Simulation summary

We ran PBEsol on Zr3Ru in Immm and found that its unit cell volume (8 atoms) is 154.6 Å³.

We ran SevenNet-0 (machine-learned potential) on rhombohedral C5 Hf8 in R3̄m, no. 166 and found that its unit cell volume (hexagonal axes) is 595.2 Å³ and its number of atoms in the cell is 39.

When orthorhombic C4 Mo1 Ta2 Zr1 in Pmmm, no. 47 is calculated with PET-OMat-S (machine-learned potential), the unit cell volume (8 atoms) is 91.32 Å³ and the volume per atom is 11.41 Å³.

We ran r2SCAN on cubic In1 Rh2 Ru1 in Fm3̄m, no. 225 and found that its unit cell volume is 252.1 Å³ and its number of formula units Z is 4.

We ran PBEsol on trigonal Al9 Ti1 Y2 in P3̄m1, no. 164 and found that its unit cell volume (Z = 1) is 211.4 Å³.

We ran PBEsol on orthorhombic Au1 Ga1 S1 Te1 in Fmmm, no. 69 and found that its unit cell volume (Z = 8) is 680.3 Å³.

We ran PBE on rhombohedral Hg4 In1 Sr2 Tl1 in R3̄m, no. 166 and found that its unit cell volume (hexagonal axes, Z = 3) is 689.2 Å³.

When L10 AuCu in P4/mmm is calculated with MACE-MPA-0 (machine-learned potential), the unit cell volume (2 atoms) is 30.21 Å³.

When tistarite (titanium(III) oxide) is calculated with PBE, the unit cell volume (hexagonal axes) is 315.9 Å³ and the number of formula units Z is 6.

When RaZrS3 in Cmc21 is calculated with r2SCAN+rVV10, the unit cell volume (20 atoms) is 522.8 Å³.

When tetragonal C1 Ti4 in I4₁/amd, no. 141 is calculated with HSE06, the unit cell volume (Z = 4) is 284.1 Å³.

We ran PET-OMAD-S (machine-learned potential) on monoclinic lead selenite in P2₁/m, no. 11 and found that its unit cell volume is 156.3 Å³ and its number of formula units Z is 2.

We ran r2SCAN on rhombohedral Hg1 Mg7 O8 in R3̄m, no. 166 and found that its unit cell volume (hexagonal axes, 48 atoms) is 473.1 Å³ and its volume per atom is 9.856 Å³.

We ran PBE on trigonal Cs1 I2 In1 in P3̄m1, no. 164 and found that its unit cell volume is 206.9 Å³ and its number of atoms in the cell is 4.

When tetragonal lanthanum nickel borocarbide in I4/mmm, no. 139 is calculated with MACE-MPA-0 (machine-learned potential), the unit cell volume (12 atoms) is 141.7 Å³ and the volume per atom is 11.81 Å³.

When monoclinic Cu1 V5 in P2/m, no. 10 is calculated with HSE12, the unit cell volume is 77.14 Å³ and the number of atoms in the cell is 6.

When tetragonal SiS2 in I-42d is calculated with WC, the unit cell volume (Z = 4) is 259.5 Å³.

We ran HSE06 on orthorhombic As2 Hf1 Ti2 Zr1 in Cmcm, no. 63 and found that its unit cell volume (24 atoms) is 415.8 Å³.

When AcAgTe2 in P-421m is calculated with r2SCAN+rVV10, the unit cell volume (Z = 2) is 289.1 Å³.

When orthorhombic Al2 Ni1 Ti1 in Cmcm, no. 63 is calculated with r2SCAN+rVV10, the unit cell volume is 228.0 Å³ and the number of atoms in the cell is 16.

We ran MACE-MPA-0 (machine-learned potential) on Ti5Co6Ni in Immm and found that its unit cell volume is 304.1 Å³ and its number of atoms in the cell is 24.

We ran r2SCAN+rVV10 on orthorhombic Au1 Ga1 Se2 in Ibam, no. 72 and found that its unit cell volume is 383.4 Å³ and its number of formula units Z is 4.

We ran HSEsol on Cs2AlH3 in P63mc and found that its unit cell volume is 311.5 Å³ and its number of atoms in the cell is 12.

When hexagonal Al1 Ga5 N6 in P6̄m2, no. 187 is calculated with LDA, the unit cell volume (Z = 1) is 154.0 Å³.